{"compound": "TiTaRu2", "space_group": "P4/mmm", "system": "+1% biaxial strain in the (001) plane, other dimensions held", "method": "PET-MAD-S 1.6 (machine-learned potential)", "total energy per atom referenced to zero strain [meV per atom]": 3.329, "average in-plane stress (σxx + σyy)/2 (tensile > 0) [GPa]": 3.443}
{"compound": "OZn", "space_group": "F-43m, no. 216", "system": "(001) biaxial strain, ε = -2%", "method": "Tersoff (force field)", "total energy per atom referenced to zero strain [meV per atom]": 5.995, "average in-plane stress (σxx + σyy)/2 (tensile > 0) [GPa]": -4.248}